{"formula": "HfFeMnN₃", "sg": "Cmc2₁", "xc": "DFT-r2SCAN", "cell volume [Å³]": 287.0, "number of formula units Z": 4}
{"formula": "SnLi₂GeTe₄", "sg": "Cm", "xc": "SevenNet-0 (machine-learned potential)", "volume of the conventional unit cell [Å³]": 482.4, "number of formula units Z": 2, "volume per atom [Å³]": 30.15}
{"formula": "CoZr₃C", "sg": "Cmcm", "xc": "DFT-r2SCAN", "unit cell volume [Å³]": 334.8, "number of atoms in the cell": 20}
{"formula": "Ta₂PbLi₂O₇", "sg": "I4/mmm", "xc": "DFT-PBEsol", "cell volume [Å³]": 284.7, "number of atoms in the cell": 24}
{"formula": "GaSc₃O₆", "sg": "R3", "xc": "DFT (LDA)", "volume of the conventional unit cell (hexagonal axes) [Å³]": 323.2, "number of atoms in the cell": 30}
{"formula": "Cr₂RbCsBr₆", "sg": "P2₁", "xc": "r2SCAN+rVV10", "unit-cell volume [Å³]": 619.8, "number of formula units Z": 2}
{"formula": "Mg3Zn3S4Se2", "sg": "P3m1", "xc": "DFT-r2SCAN", "unit cell volume [Å³]": 266.0, "number of formula units Z": 1}
{"formula": "GeSe₂", "sg": "P3₁21", "xc": "r2SCAN-L", "unit cell volume (Z = 3) [Å³]": 245.2}
{"formula": "WBaSb₂", "sg": "I4/mmm", "xc": "DFT-PBEsol", "cell volume V (16 atoms) [Å³]": 442.1, "volume per atom [Å³]": 27.63}
{"formula": "AgZn₃Pt₄La₂", "sg": "C222", "xc": "DFT-r2SCAN", "volume of the unit cell [Å³]": 395.9, "number of formula units Z": 2}
{"formula": "HfCaGe₂", "sg": "Pnma", "xc": "DFT-r2SCAN", "conventional cell volume [Å³]": 748.8, "number of atoms in the cell": 32, "volume per atom [Å³]": 23.40}
{"formula": "NaCl-type BiLu", "xc": "MACE-MPA-0 (machine-learned potential)", "volume of the unit cell [Å³]": 239.2, "number of atoms in the cell": 8}
{"formula": "SnNiHf₁₀Sb₄", "sg": "I422", "xc": "DFT-r2SCAN", "volume of the conventional unit cell [Å³]": 665.3, "number of formula units Z": 2}
{"formula": "NiMo₃", "sg": "Pm3̄m", "xc": "vdW-DF2", "unit-cell volume [Å³]": 62.02, "number of atoms in the cell": 4}
{"formula": "Zn₃CdSe₂Te₂", "sg": "R3m", "xc": "DFT-PBEsol", "volume of the conventional unit cell (hexagonal axes) [Å³]": 516.7, "number of atoms in the cell": 24, "volume per atom [Å³]": 21.53}
{"formula": "VCrNi8", "sg": "P4/m", "xc": "mBEEF", "unit cell volume [Å³]": 105.3, "number of formula units Z": 1, "volume per atom [Å³]": 10.53}
{"formula": "GaS", "sg": "Fmm2", "xc": "r2SCAN+rVV10", "unit cell volume [Å³]": 349.1, "number of formula units Z": 8}
{"formula": "HfMn", "sg": "Fd-3m", "xc": "DFT-r2SCAN", "conventional cell volume [Å³]": 1686, "number of atoms in the cell": 96}
{"formula": "chalcopyrite-type SnZnP₂", "xc": "SevenNet-0 (machine-learned potential)", "conventional cell volume (Z = 4) [Å³]": 372.7}
{"formula": "SnCa₂Te₃", "sg": "Immm", "xc": "DFT (LDA)", "cell volume [Å³]": 367.7, "number of atoms in the cell": 12}
{"formula": "BiHgMg", "sg": "F4̄3m", "xc": "PBEsol+SOC", "cell volume (Z = 4) [Å³]": 334.4}
{"formula": "Cs₃Sb₂I₆Br₃", "sg": "R3m", "xc": "r2SCAN+rVV10", "volume of the conventional unit cell (hexagonal axes) [Å³]": 1761, "number of atoms in the cell": 42}
{"formula": "SnBaTeO₆", "sg": "P6̄c2", "xc": "vdW-DF2", "unit cell volume [Å³]": 307.4, "number of formula units Z": 2}
{"formula": "SnPbZn₂Rb₄", "sg": "Amm2", "xc": "DFT-r2SCAN", "volume of the conventional unit cell [Å³]": 639.0, "number of formula units Z": 2, "volume per atom [Å³]": 39.94}